KNiF$_{3}$(110) [Pm$\bar{3}$m] deposited on SnO$_{2}$(100) [P4$_{2}$/mnm] by r2SCAN+rVV10 with HSE06 band edges => valence band lineup (film measured from the substrate) -0.437 eV, conduction band lineup (film measured from the substrate) 2.95 eV
SrGd$_{2}$O$_{4}$(001) [Pnma] deposited on CaO(100) [Fm$\bar{3}$m] by r2SCAN+rVV10 with HSE06 band edges (remark: 4f levels left out) => valence band lineup (film measured from the substrate) -0.10 eV, conduction band lineup (film measured from the substrate) -0.33 eV
ZrS$_{2}$(0001) [P$\bar{3}$m1] deposited on SrMg$_{2}$N$_{2}$(0001) [P$\bar{3}$m1] by r2SCAN+rVV10 with HSE06 band edges => valence band lineup (film measured from the substrate) -0.78 eV, conduction band lineup (film measured from the substrate) -2.06 eV
ScAlN$_{2}$(010) [Pmc2$_{1}$] [wurtzite (10-10)] deposited on Cu$_{2}$O(110) [Pn$\bar{3}$m] by r2SCAN+rVV10 with HSE06 band edges => valence band lineup (film measured from the substrate) -0.34 eV, conduction band lineup (film measured from the substrate) 1.92 eV